Simulation summary

compound & space group & system & method & proportion of states on the magnetic ions at that gap's poorer edge [%] \\
\hline
Ac2V2O3Te2 & I4/mmm, #139 & double counting: following, kelvin: 600 & PBEsol+DMFT at 600 K & 72 \\
Na2NiAlO4 & C2/m & double counting: following, kelvin: 600 & PBEsol+DMFT at 600 K & 0.0 \\
tetragonal spinel MnV2O4 & I41/a, #88 & double counting: following, kelvin: 600 & PBEsol+DMFT at 600 K & 85 \\
Sr2FeRuO6 & P-1, #2 & double counting: following, kelvin: 600 & PBEsol+DMFT at 600 K & 17 \\